* CuHfAs2 [R-3m]: r2SCAN energy of formation -0.36 eV per atom
* SrSc2TiS6 [#14]: r2SCAN volume 21.3 Å³ per atom
* Ta2PtSe2S4 [C2/m]: r2SCAN+rVV10 elastic constant (C44) 25.1 GPa, elastic constant (C55) 18.8 GPa, elastic constant (C66) 8.4 GPa, elastic constant (C15) 4.1 GPa, elastic constant (C25) 4.7 GPa, elastic constant (C35) 23.9 GPa
* AlB2-type NbB2 [#191], strained +3.6% in shear between [11-20] and [0001]: LDA lowest optical phonon at the zone centre (negative if imaginary) 423.3 cm⁻¹